InBi (space group Immm) by r2SCAN+rVV10 => Fermi-level DOS projected onto In 5s orbitals (per eV per In atom) 0.14, Fermi-level DOS projected onto In 5p orbitals (per eV per In atom) 0.22, Fermi-level DOS projected onto Bi 6s orbitals (per eV per Bi atom) 0.036, Fermi-level DOS projected onto Bi 6p orbitals (per eV per Bi atom) 0.41
Y on GaAs(001) by r2SCAN with HSE06 band edges (remark: this method failed a lab check: a barrier's change between two contacts on one III–V crystal; this method failed a lab check: a barrier's change between two nitrides or other such compounds on Si or Ge) => Schottky barrier height for electrons 0.24 eV, Schottky barrier height for holes 0.98 eV; vs experimental value: Y on GaAs: Schottky barrier for electrons = 0.71 eV (film, 1e+16 carriers per cm³, MOCVD-grown GaAs, metal deposited in UHV, I-V)
CuFrTe3Se (space group #19) by r2SCAN+rVV10 => shear modulus 9.3 GPa, tensile modulus 23.7 GPa
Ba2CaSn2 (space group C2/m) by r2SCAN => shear modulus 17.4 GPa, tensile modulus 43.1 GPa, Poisson coefficient 0.24, ρ_calc 4.65 g/cm³, K 25.8 GPa, universal anisotropy index (5G_V/G_R + K_V/K_R − 6) 0.93
LaZrCu10 (space group Pmmm) by r2SCAN => formation energy from the elements -0.1 eV atom⁻¹
Ni88P12 glass by r2SCAN (remark: a learned potential made the glass; some cells are partly ordered) => harmonic phonon specific heat at 100 K 0.241 J/g·K, harmonic phonon specific heat at 150 K 0.326 J/g·K, harmonic phonon specific heat at 200 K 0.371 J/g·K, harmonic phonon specific heat at 250 K 0.396 J/g·K, harmonic phonon specific heat at 300 K 0.411 J/g·K, harmonic phonon specific heat at 400 K 0.427 J/g·K
platinum aluminum silicide (Pt2AlSi) (space group #11) by r2SCAN => formation energy from the elements -0.8 eV atom⁻¹
lanthanum silver carbide (La3AgC) (space group #12) by r2SCAN => La 5d orbital occupancy per atom 2.1, La 4f orbital occupancy per atom 0.1, lanthanum 4f band centre (filled states only, Fermi level at zero) -1.47 eV, Ag 4d orbital occupancy per atom 9.8, silver 4d band centre (filled states only, Fermi level at zero) -5.08 eV, C 2p orbital occupancy per atom 3.1